Computed values

compound, space group, functional, result
Heusler NiRh2Sn, -, DFT-PBE, volume of the conventional unit cell 237.8 Å³; number of formula units Z 4; volume per atom 14.86 Å³
monoclinic Cu2NiTe3, P21/m, r2SCAN+rVV10, volume of the conventional unit cell 257.8 Å³; number of formula units Z 2; volume per atom 21.48 Å³
hexagonal YPbH, P-6m2, DFT-r2SCAN, volume of the conventional unit cell 60.54 Å³; number of formula units Z 1
orthorhombic Ho2TiO5, -, DFT-r2SCAN, volume of the conventional unit cell 420.8 Å³; number of formula units Z 4; volume per atom 13.15 Å³
zircon-type ThSiO4, -, DFT-PBEsol, volume of the conventional unit cell (Z = 4) 320.3 Å³; volume per atom 13.35 Å³
monoclinic TaPt2S3Se3, Cm, HSE06+D3(BJ), volume of the conventional unit cell (Z = 2) 343.5 Å³
tetragonal Nb4N3, -, SCAN, volume of the conventional unit cell 165.4 Å³; number of atoms in the cell 14
tetragonal SrCaSn2O6, P4/mmm, MACE-MPA-0 (machine-learned potential), volume of the conventional unit cell 136.7 Å³; number of atoms in the cell 10
monoclinic CdI2Cl, C2, DFT (LDA), volume of the conventional unit cell 569.9 Å³; number of atoms in the cell 16; volume per atom 35.62 Å³
cubic Sc3Sn, Pm-3m, vdW-DF-C09, volume of the conventional unit cell (4 atoms) 88.50 Å³; volume per atom 22.12 Å³
hexagonal YbPd2Al3, P6/mmm, DFT-r2SCAN, volume of the conventional unit cell 317.0 Å³; number of formula units Z 3
tetragonal Fe2Pt8CoNi5, I-42m, DFT-PBE, volume of the conventional unit cell (32 atoms) 434.1 Å³